DFT results

| compound | space group | functional | result |
|---|---|---|---|
| LuNiPb | P63mc | PET-OMat-S (machine-learned potential) | volume of the unit cell 125.4 Å³; number of atoms in the cell 6 |
| rhombohedral HfNi3 | #166 | r2SCAN+rVV10 | unit-cell volume (hexagonal axes, 36 atoms) 448.0 Å³ |
| rhombohedral CoCu | #166 | DFT (PBEsol) | conventional cell volume (hexagonal axes) 65.16 Å³; number of formula units Z 3 |
| orthorhombic CsHO | #36 | DFT-LDA | unit cell volume (Z = 4) 188.5 Å³; volume per atom 15.71 Å³ |
| CuSbTeSe | R3m | DFT (r2SCAN) | unit cell volume (hexagonal axes) 319.5 Å³; number of formula units Z 3 |
| monoclinic NiAgSn2 | #11 | DFT (PBEsol) | unit cell volume 148.8 Å³; number of atoms in the cell 8 |
| orthorhombic Ca3In2O6 | #55 | DFT (r2SCAN) | unit-cell volume 585.2 Å³; number of formula units Z 4; volume per atom 13.30 Å³ |
| trigonal CdZnSSe | #156 | Stillinger-Weber (force field) | unit cell volume 94.39 Å³; number of formula units Z 1 |
| orthorhombic ScGaO3 | #31 | DFT (PBEsol) | cell volume V (20 atoms) 220.1 Å³ |
| triclinic Zr2Si2Te3Se4 | #2 | r2SCAN+rVV10 | unit cell volume 673.6 Å³; number of atoms in the cell 22 |
| tetragonal Li2LaScO4 | #119 | DFT (r2SCAN) | unit cell volume 208.5 Å³; number of formula units Z 2 |
| tetragonal LiYS2 | #141 | DFT (r2SCAN) | unit-cell volume (Z = 4) 328.1 Å³ |
| hexagonal BiTeCl | #186 | r2SCAN0 | conventional cell volume 206.3 Å³; number of formula units Z 2; volume per atom 34.39 Å³ |
| Sr3Zn2O5 | Immm | vdW-DF2 | conventional cell volume 313.5 Å³; number of atoms in the cell 20 |
| monoclinic Zr2VCo2Cu | #12 | PET-OMat-S (machine-learned potential) | volume of the unit cell (12 atoms) 176.6 Å³ |
| HfZrGeSiO8 | I-4 | SevenNet-0 (machine-learned potential) | volume of the conventional unit cell (24 atoms) 248.2 Å³; volume per atom 10.34 Å³ |
| orthorhombic La12Ga5Sn | #71 | DFT (r2SCAN) | unit cell volume 1162 Å³; number of formula units Z 2; volume per atom 32.28 Å³ |
| monoclinic Ni3VO5 | #12 | r2SCAN+U | unit cell volume (72 atoms) 716.4 Å³ |
| rhombohedral BeZn3Se4 | #160 | DFT (PBEsol) | unit-cell volume (hexagonal axes) 503.7 Å³; number of atoms in the cell 24 |
| monoclinic Pt2AgAu | #12 | DFT (r2SCAN) | cell volume (Z = 2) 130.7 Å³; volume per atom 16.34 Å³ |
| fluorite ZrO2 | - | revPBE | cell volume V 134.7 Å³; number of atoms in the cell 12 |
| monoclinic LaGaSe2 | #6 | r2SCAN+rVV10 | cell volume V (Z = 1) 98.36 Å³ |
| Ge2ScGaTe5 | R3m | rev-vdW-DF2 | unit cell volume (hexagonal axes, 27 atoms) 761.4 Å³ |
| Ba2ScInO5 | Ima2 | DFT (r2SCAN) | cell volume V 604.1 Å³; number of atoms in the cell 36 |